Sr<sub>2</sub>Cu<sub>2</sub>ZnO<sub>2</sub>Se<sub>2</sub> in I4/mmm / r²SCAN / m<sub>h</sub>* (ab plane): 0.71 m_0 / hole effective mass along c: 33 m_0
C8H7BrN4 in Pca21 / r2SCAN+rVV10 / hole effective mass along c: 3.0 m_0 / m<sub>h</sub>* (∥ b): 22 m_0